crystal & symmetry & case & functional & result \\
\hline
CdSn$_{5}$Te$_{6}$ & C2/m & (001)-plane biaxial strain: +1% & r2SCAN meta-GGA & longest distance from Sn to its first shell of neighbours 3.235 Å; strain normal to the (001) plane -1.042 % \\
Sn$_{6}$H$_{16}$O$_{4}$P$_{2}$ & P$\bar{1}$ & - & HSE06+D3 & longest distance from Sn to its first shell of neighbours 1.714 Å \\